DFT results

- MgAu14Zn (P4/mmm): DFT (r2SCAN) states at the Fermi level per eV per atom of its element (Au 5d) 0.090, states at the Fermi level per eV per atom of its element (Zn 3d) 0.004
- NaLiYb2F8 (Cmcm): DFT (r2SCAN) site moments (Yb) 0.98 μB
- PtPdTe2Se2(010) surface (P21/c), 13.0 Å thick film: DFT (r2SCAN) surface energy 0.35 J/m2
- Cu12Au3Ga (P4/mmm): DFT (r2SCAN) nearest neighbours (Cu–Cu) 2.56 Å, nearest neighbours (Cu–Ga) 2.56 Å, nearest neighbours (Cu–Au) 2.63 Å
- film of cubic Ar(100) on orthorhombic Rh2O3(100): r2SCAN+rVV10 with HSE06 band edges valence offset (film less substrate) -6.28 eV, conduction offset (film less substrate) 1.57 eV
- Cmcm HfSi2(001) on P-31m Ta2N(11-2-1): r2SCAN+rVV10 work of separation 3.86 J/m², shortest distance across 2.32 Å, contact potential 0.00 eV
- Cd2Ga2S5 (C2): DFT (r2SCAN) density 4.12 g/cm³, energy above competing phases 20 meV/atom, cohesive energy 3.31 eV/atom
- CuAuF6 (R-3): DFT (r2SCAN) bulk modulus 26 GPa
- Cu4AgZn5 (P4/mmm): DFT (r2SCAN) shear modulus 37.3 GPa, Young's modulus 102 GPa, Poisson ratio 0.37, density 8.76 g/cm³, hydrostatic bulk modulus 128 GPa, universal anisotropy index 9.5
- C5H7ClNO4PZn (P21/c): hybrid DFT (HSE06) computed least direct gap 4.81 eV, computed band gap with spin-orbit coupling 4.80 eV
- NbFe2B4 (Immm): r2SCAN, with independent particles film's extinction coefficient k at 193 nm 2.13, film's refractive index n at 193 nm 2.26, thickness for an optical density of 3 at 193 nm 49 nm
- Li2O2 (Immm), electrons: r2SCAN + spin-orbit coupling Seebeck coefficient at 300 K (doping 1e+18 per cm³) -603 μV/K, Seebeck coefficient at 300 K (doping 1e+19 per cm³) -406 μV/K, Seebeck coefficient at 300 K (doping 1e+20 per cm³) -218 μV/K, Seebeck coefficient at 300 K (doping 1e+21 per cm³) -80 μV/K